Computed values

Crystal  Space group  Method  Result
Sr2Au3Al5  Ibam  r2SCAN  ε2^inter(0.5 eV) 81; ε2^inter(0.75 eV) 42; ε2^inter(1 eV) 26; ε2^inter(1.25 eV) 20; ε2^inter(1.5 eV) 19; ε2^inter(2 eV) 16
NbPt6Cu5  Cmmm  r2SCAN  ε2^inter(3 eV) 18; ε2^inter(5 eV) 6.5
BaRh2GaSn  I4mm  r2SCAN  ε2^inter(3 eV) 8.8; ε2^inter(5 eV) 4.8
MgCuAg  P4/nmm  r2SCAN  ε2^inter(3 eV) 7.9; ε2^inter(5 eV) 3.6
LiAg5Br8  I-4  r2SCAN+rVV10  ε2^inter(3 eV) 0.38; ε2^inter(5 eV) 3.4
L12 ThIn3  -  r2SCAN  ε2^inter(3 eV) 7.2; ε2^inter(5 eV) 11
La12SnSi6  Im-3  r2SCAN  ε2^inter(0.5 eV) 38; ε2^inter(0.75 eV) 42; ε2^inter(1 eV) 32; ε2^inter(1.25 eV) 28; ε2^inter(1.5 eV) 28; ε2^inter(2 eV) 21
Sr4AuSb2  R-3m  r2SCAN+rVV10  ε2^inter(0.5 eV) 8.5; ε2^inter(0.75 eV) 11; ε2^inter(1 eV) 8.0; ε2^inter(1.25 eV) 4.4; ε2^inter(1.5 eV) 2.3; ε2^inter(2 eV) 6.8
TaNbC  C2/m  r2SCAN  ε2^inter(3 eV) 16; ε2^inter(5 eV) 13
LaCu3P2  C2/m  r2SCAN  ε2^inter(3 eV) 14; ε2^inter(5 eV) 8.5
La4ZrAs5  I4  r2SCAN+rVV10  ε2^inter(3 eV) 9.6; ε2^inter(5 eV) 8.2
TaV2Ru3  P4/mmm  r2SCAN  ε2^inter(0.5 eV) 91; ε2^inter(0.75 eV) 56; ε2^inter(1 eV) 36; ε2^inter(1.25 eV) 31; ε2^inter(1.5 eV) 34; ε2^inter(2 eV) 45